O3 Pb1 Ta1 (Pm-3m) by vdW-DF3-opt1 => unit cell volume (5 atoms) 66.19 Å³
Cr1 F4 Tl1 (C2/c) by r²SCAN+U => unit cell volume 350.2 Å³, number of atoms in the cell 24
Ag1 Cr1 Na1 O4 (Pnma) by r²SCAN+rVV10 => unit cell volume 368.2 Å³, number of atoms in the cell 28
D019 Fe3Ga (P63/mmc) by DFT (PBEsol) => unit cell volume 92.42 Å³, number of atoms in the cell 8
B2 Co1 Ti3 (Amm2) by r2SCAN meta-GGA => unit cell volume (12 atoms) 138.4 Å³, volume per atom 11.53 Å³
Ag4 Co4 Cu3 Ru1 (Cm) by DFT (PBEsol) => unit cell volume (24 atoms) 316.8 Å³
Au1 Ga1 Y1 (Pnma) by DFT (PBE) => unit cell volume 251.4 Å³, number of atoms in the cell 12, volume per atom 20.95 Å³
Li1 O4 P1 Zn1 (Cc) by r²SCAN0 => unit cell volume 2643 Å³, number of formula units Z 32